DFT results

We ran r2SCAN on Y2VAsO8 (space group I-4) and found that its unit cell volume (24 atoms) is 282.2 Å³.

When barium gallium germanide (BaGaGe5) (space group Cm) is calculated with r2SCAN, the cell volume (14 atoms) is 351.4 Å³.

When SrHfCO (space group R3m) is calculated with MACE-MPA-0 (machine-learned potential), the unit cell volume (hexagonal axes, 12 atoms) is 177.2 Å³.

When LuSbO4 (space group I41/amd) is calculated with SCAN, the unit cell volume (Z = 4) is 337.1 Å³.

When TaCo3 (space group R-3m) is calculated with EAM (force field), the conventional cell volume (hexagonal axes) is 441.3 Å³ and the number of atoms in the cell is 36.

We ran HSE06 on MnTiNbAu intermetallic (space group P4mm) and found that its volume of the conventional unit cell (Z = 1) is 67.63 Å³ and its volume per atom is 16.91 Å³.

When lithium chromium molybdenum oxide (Li5Cr8Mo3O19) (space group P1) is calculated with PBE0, the unit cell volume (Z = 1) is 339.1 Å³.

When Mg4TiIn (space group Amm2) is calculated with PET-OMat-S (machine-learned potential), the volume of the conventional unit cell is 260.4 Å³ and the number of formula units Z is 2.

We ran r2SCAN+rVV10 on rubidium silver mercury chloride (Rb3AgHg2Cl8) (space group P-3m1) and found that its unit cell volume (14 atoms) is 428.0 Å³.

When LuScO3 (space group P63cm) is calculated with PBE0, the unit cell volume (Z = 6) is 388.5 Å³.

We ran r2SCAN+rVV10 on copper scandium selenide (Cu9Sc5Se12) (space group Pm) and found that its volume of the unit cell (Z = 1) is 503.1 Å³.

When NaCl-type GaAs is calculated with rSCAN, the conventional cell volume (8 atoms) is 151.2 Å³ and the volume per atom is 18.90 Å³.

We ran r2SCAN on cadmium zinc sulfide (Cd4ZnS5) (space group R3m) and found that its unit cell volume (hexagonal axes, 30 atoms) is 725.5 Å³.

We ran PET-OMat-S (machine-learned potential) on Ta2W2Ru intermetallic (space group I4/mmm) and found that its conventional cell volume (Z = 2) is 164.9 Å³.

When Cu2Sn3 intermetallic (space group R-3c) is calculated with r2SCAN, the cell volume (hexagonal axes) is 630.9 Å³, the number of atoms in the cell is 30 and the volume per atom is 21.03 Å³.

When barium magnesium zirconium oxide (Ba2MgZr3O9) (space group P4/mmm) is calculated with r2SCAN+rVV10, the unit cell volume is 215.1 Å³ and the number of formula units Z is 1.

We ran SevenNet-0 (machine-learned potential) on Mn2PtPd intermetallic (space group Pmmm) (remark: not the ground state) and found that its cell volume V (4 atoms) is 60.91 Å³.

When SnSiS4 (space group P2/m) is calculated with PBE+D3(BJ), the cell volume V is 121.1 Å³ and the number of formula units Z is 1.

When Al2PSb (space group Pmn21) is calculated with PBEsol+D3(BJ), the conventional cell volume is 189.8 Å³ and the number of formula units Z is 2.

When GdZr2Pd2 intermetallic (space group I4/mmm) is calculated with PET-OMat-S (machine-learned potential), the volume of the conventional unit cell is 230.7 Å³, the number of formula units Z is 2 and the volume per atom is 23.07 Å³.

When barium mercury sulfide (BaHgS2) (space group Pmc21) is calculated with r2SCAN+rVV10, the cell volume V (Z = 4) is 444.5 Å³ and the volume per atom is 27.78 Å³.

When Lu2Ga2AlN5 (space group I4mm) is calculated with PBE, the unit-cell volume (20 atoms) is 226.0 Å³.

When barium palladium phosphide (BaPdP2) (space group Cmcm) is calculated with r2SCAN, the volume of the conventional unit cell (Z = 4) is 340.1 Å³.

We ran PET-OMat-S (machine-learned potential) on iridium nickel germanide (IrNiGe2) (space group Pmn21) and found that its volume of the unit cell is 120.4 Å³, its number of atoms in the cell is 8 and its volume per atom is 15.05 Å³.

When ε-CoSi is calculated with PET-OMAD-S (machine-learned potential), the unit-cell volume (Z = 4) is 84.29 Å³.

We ran MACE-MPA-0 (machine-learned potential) on LiNb2O5 (space group Cmcm) and found that its unit cell volume is 420.1 Å³ and its number of atoms in the cell is 32.

When corundum-type In2O3 (space group R-3c) is calculated with PBEsol+D3(BJ), the unit cell volume (hexagonal axes, Z = 6) is 384.6 Å³.

When anti-K2NiF4-type Sr4P2O is calculated with PBE+D3, the unit cell volume is 370.6 Å³, the number of formula units Z is 2 and the volume per atom is 26.47 Å³.

We ran PET-OMat-S (machine-learned potential) on tin silicide (SnSi11) (space group C2) and found that its unit-cell volume (Z = 2) is 514.7 Å³.

When Tl4TiSe4 (space group P21/c) is calculated with r2SCAN+rVV10, the volume of the unit cell (36 atoms) is 1090 Å³ and the volume per atom is 30.27 Å³.

When CdHg2S2Se (space group R3m) is calculated with Stillinger-Weber (force field), the volume of the unit cell (hexagonal axes, 18 atoms) is 467.0 Å³.

When HoLu(BO3)2 (space group P-1) is calculated with PBE, the cell volume V (Z = 2) is 223.4 Å³ and the volume per atom is 11.17 Å³.